First-principles data

CdHgZn5O7 in R3m; GGA-PBEsol; lowest optical phonon at the zone centre (negative if imaginary): 10.57 cm⁻¹
P in #10, +0.5% uniaxial strain along [010]; HSE06+D3(BJ); lowest optical phonon at the zone centre (negative if imaginary): 146.1 cm⁻¹
AlCd2AgTe4 in #121; r²SCAN; lowest optical phonon at the zone centre (negative if imaginary): 33.11 cm⁻¹; mean electronic relative permittivity: 7.532; long-wavelength refractive index (mean over directions): 2.744
B4Al3Sb4As3 in #44; PET-OMat-S (machine-learned potential); lowest optical phonon at the zone centre (negative if imaginary): 38.62 cm⁻¹